GGA-PBEsol predicts that Ta₃Zr₂CrN₆ (P3m1) has a unit cell volume of 129.7 Å³ and a number of formula units Z of 1.

GGA-PBE gives MgZnSe₂ (P3m1) a unit cell volume of 202.0 Å³ and a number of atoms in the cell of 8.

GGA-PBEsol gives AlSb (aluminium antimonide) (P6₃/mmc) a unit-cell volume of 92.11 Å³, a number of atoms in the cell of 4 and a volume per atom of 23.03 Å³.

r²SCAN gives olivine-type NaTbGeO₄ a cell volume (28 atoms) of 390.9 Å³.

HSE gives KRbCa2As2 (P4mm) a unit cell volume of 206.9 Å³ and a number of formula units Z of 1.

r²SCAN predicts that Mg₂Ir₃Ge (R-3m) has a unit-cell volume (hexagonal axes) of 288.9 Å³ and a number of atoms in the cell of 18.

r²SCAN gives EuYBeF7 (R3) a unit cell volume (hexagonal axes, Z = 3) of 393.3 Å³ and a volume per atom of 13.11 Å³.

HSE gives cubic perovskite BaNbO₃ a unit cell volume of 67.88 Å³ and a number of formula units Z of 1.

r²SCAN gives BaMgBi₂ (P4/nmm) a volume of the conventional unit cell (8 atoms) of 277.1 Å³ and a volume per atom of 34.64 Å³.

MS0 predicts that SrRhCl₆ (R-3m) has a unit cell volume (hexagonal axes) of 685.5 Å³ and a number of formula units Z of 3.

r2SCAN+rVV10 gives MgMnFeS₃ (P1) a unit-cell volume (72 atoms) of 1195 Å³ and a volume per atom of 16.60 Å³.

r²SCAN gives Ta₁₁O₂ (P1) a unit cell volume of 418.6 Å³ and a number of atoms in the cell of 26.

PET-OMat-S (machine-learned potential) predicts that Hf₄AsSnN₂ (P-6m2) has a unit cell volume of 129.2 Å³ and a number of atoms in the cell of 8.

r²SCAN predicts that UZr2 (P-6m2) has a unit cell volume (Z = 1) of 69.15 Å³.

PET-MAD-S 1.6 (machine-learned potential) gives Ge₃Si₅ (P3m1) a unit-cell volume of 168.7 Å³, a number of formula units Z of 1 and a volume per atom of 21.09 Å³.

optB88-vdW predicts that ZrGeO₄ (zirconium orthogermanate) (I4₁/a) has a cell volume V (24 atoms) of 259.1 Å³.